Crystal & Space group & Functional & Result \\
\hline
Y2ReB6 & Pbam & DFT (r2SCAN) & average Bader volume of Y 12.6 Å^3; average Bader volume of Re 15.8 Å^3; average Bader volume of B 9.4 Å^3 \\
Mg2Rh5GeP2 & P4/mbm & DFT (r2SCAN) & average Bader volume of Mg 5.5 Å^3; average Bader volume of Rh 18.1 Å^3; average Bader volume of Ge 15.1 Å^3; average Bader volume of P 13.6 Å^3 \\
Ga3La5Ca & P63/mcm & DFT (r2SCAN) & average Bader volume of Ca 16.7 Å^3; average Bader volume of La 27.4 Å^3; average Bader volume of Ga 36.0 Å^3 \\
Cr2FeCo9 & P4/mmm & DFT (r2SCAN) & average Bader volume of Cr 9.8 Å^3; average Bader volume of Fe 10.5 Å^3; average Bader volume of Co 11.4 Å^3 \\
NiAs-type nickel monotelluride & - & DFT (r2SCAN) & average Bader volume of Ni 12.3 Å^3; average Bader volume of Te 24.7 Å^3 \\
FeCrNb2 & P4/mmm & DFT (r2SCAN) & average Bader volume of Nb 15.1 Å^3; average Bader volume of Cr 13.7 Å^3; average Bader volume of Fe 14.7 Å^3 \\
Al4Pd4La3 & Immm & DFT (r2SCAN) & average Bader volume of La 21.7 Å^3; average Bader volume of Pd 28.6 Å^3; average Bader volume of Al 12.0 Å^3 \\
Ga2Pd2YBa & P-3m1 & DFT (r2SCAN) & average Bader volume of Ba 29.1 Å^3; average Bader volume of Y 15.0 Å^3; average Bader volume of Pd 26.9 Å^3; average Bader volume of Ga 21.6 Å^3 \\
MgTi5 & Cm & DFT (r2SCAN) & average Bader volume of Mg 6.8 Å^3; average Bader volume of Ti 20.3 Å^3 \\
C12H15Cl3NO5P & P21 & r2SCAN+rVV10 & average Bader volume of C 8.2 Å^3; average Bader volume of H 6.2 Å^3; average Bader volume of P 3.6 Å^3; average Bader volume of O 15.9 Å^3; average Bader volume of N 10.5 Å^3; average Bader volume of Cl 27.2 Å^3 \\